With DFT (r2SCAN), we obtain for Tl3Dy5 (No. 140) a formation enthalpy of -0.4 eV/atom. With r2SCAN+U, we obtain for UGd3O4Cl4 (No. 25) an energy above hull (E_hull) of 7 meV atom⁻¹ and a crystal density of 7.09 g/cm3. With DFT (r2SCAN), we obtain for GaY4AsS2 (No. 10) a ħω_p of 2.56 eV, a √⟨v_F²⟩ of 5.37 ×10⁵ m/s, a figure of merit ρ_0λ of 41.4 ×10⁻¹⁶ Ω m², an ω_p,min of 2.47 eV, a largest intraband plasma frequency of 2.73 eV and a resistivity scaling figure of merit ρλ for the best axis of 38.8 ×10⁻¹⁶ Ω m². With DFT (r2SCAN), we obtain for Ba9Nb2(N3)N9 (P-1) an electron occupation of the 5p subshell per barium atom of 5.9, a band center ε_5p − E_VBM of occupied Ba states of -12.48 eV, an electron occupation of the 4d subshell per niobium atom of 3.4, a band center ε_4d − E_VBM of occupied Nb states of -2.39 eV, an electron occupation of the 2p subshell per nitrogen atom of 4.2 and a band center ε_2p − E_VBM of occupied N states of -1.86 eV. Calculations on AgAu4Ni (No. 123) (applied [100]–[001] shear of +4.5%) with DFT (r2SCAN) yield a lowest q = 0 optical phonon frequency ν_opt (minus sign if imaginary) of 42.18 1/cm. With PBE0, we obtain for green phase CuTm2BaO5 (remark: 4f levels left out) a calculated smallest direct band-gap energy E_g,dir of 4.56 eV. With DFT (LDA), we obtain for the (001) surface of Cu2ZrTe3 (C2/m) (7.1 Å film) (remark: doubtful: it includes the strain energy of another functional's geometry) a γ_surf of 0.4 J m⁻². With DFT (r2SCAN), we obtain for Zr2Ni7 (C2/m) a total magnetic moment per atom of 0.0 Bohr magnetons per atom.